Computed values

Within DD-r2SCANH with spin-orbit coupling, Ba2LuTaO6 (Fm-3m) is found to have a DD-r²SCANH direct–fundamental gap difference E_g,dir − E_g of 0.00 eV. Cu3Ga7S12 (P-4) was studied in DD-r2SCANH with spin-orbit coupling, where its DD-r²SCANH direct–fundamental gap difference E_g,dir − E_g equals 0.17 eV. Within DD-r2SCANH with spin-orbit coupling, Ac2Th2O6Te (I4/mmm) is found to have a DD-r²SCANH direct–fundamental gap difference E_g,dir − E_g of 0.00 eV. LuBiF6 (P21/m) was studied in DD-r2SCANH with spin-orbit coupling, where its DD-r²SCANH direct–fundamental gap difference E_g,dir − E_g equals 0.19 eV. CsTl(NO3)2 (R3m) was studied in DD-r2SCANH with spin-orbit coupling, where its DD-r²SCANH direct–fundamental gap difference E_g,dir − E_g equals 0.45 eV. ordered Sr0.5Ca0.5O (R-3m) was studied in DD-r2SCANH with spin-orbit coupling, where its DD-r²SCANH direct–fundamental gap difference E_g,dir − E_g equals 0.25 eV. Within DD-r2SCANH with spin-orbit coupling, Ga2TeS2 (I41md) is found to have a DD-r²SCANH direct–fundamental gap difference E_g,dir − E_g of 0.08 eV. Li2CuAlAs2 (Ibam) was studied in DD-r2SCANH with spin-orbit coupling, where its DD-r²SCANH direct–fundamental gap difference E_g,dir − E_g equals 0.44 eV. K2NiF4-type Rb2MgF4 (I4/mmm) was studied in DD-r2SCANH with spin-orbit coupling, where its DD-r²SCANH direct–fundamental gap difference E_g,dir − E_g equals 0.09 eV. Sb2(AsO4)(PO4) (P21/m) was studied in DD-r2SCANH with spin-orbit coupling, where its DD-r²SCANH direct–fundamental gap difference E_g,dir − E_g equals 0.29 eV. Cs3Sn2Br9 (P3m1) was studied in DD-r2SCANH with spin-orbit coupling, where its DD-r²SCANH direct–fundamental gap difference E_g,dir − E_g equals 0.14 eV. Within DD-r2SCANH with spin-orbit coupling, Cd3Se2Br2 (P-4m2) is found to have a DD-r²SCANH direct–fundamental gap difference E_g,dir − E_g of 0.00 eV. Within DD-r2SCANH with spin-orbit coupling, PtSnS (Pca21) is found to have a DD-r²SCANH direct–fundamental gap difference E_g,dir − E_g of 0.19 eV. Within DD-r2SCANH with spin-orbit coupling, PbFCl-type BaIF is found to have a DD-r²SCANH direct–fundamental gap difference E_g,dir − E_g of 0.00 eV. CaO2 (I4/mmm) was studied in DD-r2SCANH, where its DD-r²SCANH direct–fundamental gap difference E_g,dir − E_g equals 0.00 eV. Ba2ZnO3 (Cmcm) was studied in DD-r2SCANH with spin-orbit coupling, where its DD-r²SCANH direct–fundamental gap difference E_g,dir − E_g equals 0.06 eV. NaPF6 (R-3) was studied in DD-r2SCANH, where its DD-r²SCANH direct–fundamental gap difference E_g,dir − E_g equals 0.05 eV. Within DD-r2SCANH, MgAlF5 (Immm) is found to have a DD-r²SCANH direct–fundamental gap difference E_g,dir − E_g of 0.00 eV. Within DD-r2SCANH with spin-orbit coupling, ZrOSe (Pnma) is found to have a DD-r²SCANH direct–fundamental gap difference E_g,dir − E_g of 0.31 eV. Within DD-r2SCANH with spin-orbit coupling, YAl2SbS6 (Pm) is found to have a DD-r²SCANH direct–fundamental gap difference E_g,dir − E_g of 0.38 eV. GeCN2 (P2/c) was studied in DD-r2SCANH with spin-orbit coupling, where its DD-r²SCANH direct–fundamental gap difference E_g,dir − E_g equals 0.37 eV. Within DD-r2SCANH with spin-orbit coupling, TlBa2I5 (I4/mcm) is found to have a DD-r²SCANH direct–fundamental gap difference E_g,dir − E_g of 0.39 eV. Within DD-r2SCANH with spin-orbit coupling, LiCd2InTe4 (I-42m) is found to have a DD-r²SCANH direct–fundamental gap difference E_g,dir − E_g of 0.00 eV. KBaNbO4 (P4/nmm) was studied in DD-r2SCANH with spin-orbit coupling, where its DD-r²SCANH direct–fundamental gap difference E_g,dir − E_g equals 0.15 eV. Within DD-r2SCANH with spin-orbit coupling, CoAu3Cl6 (C2/m) is found to have a DD-r²SCANH direct–fundamental gap difference E_g,dir − E_g of 0.03 eV. Within DD-r2SCANH with spin-orbit coupling, Rb2AgAuC4 (I4/mmm) is found to have a DD-r²SCANH direct–fundamental gap difference E_g,dir − E_g of 0.15 eV. PbI2 (P-62m) was studied in DD-r2SCANH with spin-orbit coupling, where its DD-r²SCANH direct–fundamental gap difference E_g,dir − E_g equals 0.41 eV. Within DD-r2SCANH with spin-orbit coupling, SrZrN2 (P4/nmm) is found to have a DD-r²SCANH direct–fundamental gap difference E_g,dir − E_g of 0.00 eV. Within DD-r2SCANH with spin-orbit coupling, CaLuAgTe3 (R3m) is found to have a DD-r²SCANH direct–fundamental gap difference E_g,dir − E_g of 0.94 eV. wulfenite (PbMoO4) was studied in DD-r2SCANH with spin-orbit coupling, where its DD-r²SCANH direct–fundamental gap difference E_g,dir − E_g equals 0.14 eV. K3Au3Bi2 (R-3m) was studied in DD-r2SCANH with spin-orbit coupling, where its DD-r²SCANH direct–fundamental gap difference E_g,dir − E_g equals 0.00 eV. PbZrS3 (Pnma) was studied in DD-r2SCANH with spin-orbit coupling, where its DD-r²SCANH direct–fundamental gap difference E_g,dir − E_g equals 0.18 eV.